First-principles data

We ran rSCAN on hexagonal ZnSe and found that its cell volume is 90.33 Å³ and its number of atoms in the cell is 4.

We ran DFT-r2SCAN on Cu2Co2PtNi (space group P4/mmm, no. 123) and found that its cell volume is 71.50 Å³ and its number of formula units Z is 1.

We ran optB88-vdW on ZrSSe (space group P3m1, no. 156) and found that its cell volume is 72.69 Å³ and its number of formula units Z is 1.

We ran r2SCAN+rVV10 on Tl3TaS2 (space group R3m, no. 160) and found that its cell volume (hexagonal axes) is 430.9 Å³ and its number of formula units Z is 3.

We ran DFT-r2SCAN on Pt6Sb (space group P63/m, no. 176) and found that its cell volume (14 atoms) is 224.7 Å³.

We ran DFT-PBE on Nb4V2C3 (space group C2/m, no. 12) and found that its cell volume is 237.5 Å³, its number of formula units Z is 2 and its volume per atom is 13.19 Å³.

We ran HSEsol+SOC on MgCd2Y3Au2Ag (space group Amm2, no. 38) and found that its cell volume (Z = 2) is 396.7 Å³.

When Ra2Cu3O5 (space group Cmmm, no. 65) is calculated with r2SCAN+U, the cell volume is 318.6 Å³ and the number of formula units Z is 2.

We ran DFT-PBE on WReO6 (space group Fm-3m, no. 225) and found that its cell volume is 439.0 Å³ and its number of atoms in the cell is 32.

When Mn5Au (space group P-62m, no. 189) is calculated with DFT-PBEsol, the cell volume (6 atoms) is 68.08 Å³.

We ran SevenNet-0 (machine-learned potential) on Ba3In2O6 (space group I4/mmm) and found that its cell volume (22 atoms) is 398.1 Å³ and its volume per atom is 18.09 Å³.

When MnGeTe3 (space group R3m) is calculated with r2SCAN+rVV10, the cell volume (hexagonal axes) is 403.4 Å³ and the number of formula units Z is 3.

When α-LiAlO2 (space group R-3m) is calculated with DFT-r2SCAN, the cell volume (hexagonal axes, 12 atoms) is 96.24 Å³ and the volume per atom is 8.020 Å³.

When Ga4SbAs3 (space group P3m1, no. 156) is calculated with PET-OMat-S (machine-learned potential), the cell volume is 203.0 Å³, the number of atoms in the cell is 8 and the volume per atom is 25.37 Å³.

When TiAgAl5 (space group P4/mmm, no. 123) is calculated with DFT-r2SCAN, the cell volume is 118.6 Å³ and the number of formula units Z is 1.

When BeCdHg2Te4 (space group P-42m, no. 111) is calculated with revTPSS, the cell volume is 253.6 Å³ and the number of atoms in the cell is 8.

When Sc3GaO6 (space group Ia-3, no. 206) is calculated with DFT-HSE06, the cell volume (80 atoms) is 910.4 Å³ and the volume per atom is 11.38 Å³.

We ran r2SCAN+rVV10 on Hf4Co2Bi5 (space group P2/m) and found that its cell volume is 295.5 Å³ and its number of atoms in the cell is 11.

We ran vdW-DF3-opt2 on rock-salt NaF (space group Fm-3m) and found that its cell volume (8 atoms) is 99.12 Å³.

We ran DFT-PBE on tremolite (Ca2Mg5Si8O22(OH)2) and found that its cell volume is 944.6 Å³ and its number of atoms in the cell is 82.

We ran DFT-PBEsol on Ba4Pt2ZnCuSb4 (space group Imm2, no. 44) and found that its cell volume is 693.6 Å³ and its number of atoms in the cell is 24.

When MoO3 (space group P6322, no. 182) is calculated with DFT-HSE06, the cell volume is 93.37 Å³, the number of atoms in the cell is 8 and the volume per atom is 11.67 Å³.

When CsAlTiO4 (space group F-43m) is calculated with DFT-r2SCAN, the cell volume is 554.7 Å³, the number of atoms in the cell is 28 and the volume per atom is 19.81 Å³.

We ran PET-OMat-S (machine-learned potential) on Hg5S3SeTe (space group R3m, no. 160) and found that its cell volume (hexagonal axes) is 888.3 Å³, its number of formula units Z is 3 and its volume per atom is 29.61 Å³.

We ran PET-OMat-S+D3(BJ) (machine-learned potential) on Ga4AlAs5 (space group I-4, no. 82) and found that its cell volume (20 atoms) is 458.4 Å³ and its volume per atom is 22.92 Å³.

When Sc5ZrIn4 (space group P4/mmm, no. 123) is calculated with SevenNet-l3i5 (machine-learned potential) (remark: doubtful: it relaxed to a cell whose proportions differ from the given one's by over 8%), the cell volume (10 atoms) is 231.6 Å³ and the volume per atom is 23.16 Å³.

We ran r2SCAN+D3(BJ)-ATM+SOC on zinc-blende ZnS (space group F-43m) and found that its cell volume is 154.8 Å³ and its number of formula units Z is 4.

When CdGaAsS (space group R3m, no. 160) is calculated with PET-OMAD-S+D3(BJ) (machine-learned potential), the cell volume (hexagonal axes) is 274.7 Å³ and the number of formula units Z is 3.

We ran DFT-r2SCAN on ScAgSi (space group P-62m, no. 189) and found that its cell volume is 158.8 Å³ and its number of atoms in the cell is 9.

We ran DFT-PBEsol on CuSi4 (space group Ccce, no. 68) and found that its cell volume is 285.8 Å³ and its number of formula units Z is 4.

When Fe(OH)2F (space group C2, no. 5) is calculated with DFT-r2SCAN, the cell volume is 209.8 Å³, the number of atoms in the cell is 24 and the volume per atom is 8.740 Å³.

We ran DFT-r2SCAN on Pd7Au4Hg (space group P-1) and found that its cell volume (12 atoms) is 193.9 Å³.